We ran PBEsol on monoclinic KSeBiS (space group Cm) and found that its average Bi-site bond length (first coordination sphere) is 2.433 Å.